Calculated properties

Q: What does DFT-r2SCAN give for the (211) surface of YPt2Si (space group Pnma)?
A: The adsorption energy of OOH by r2SCAN is 1.39 eV.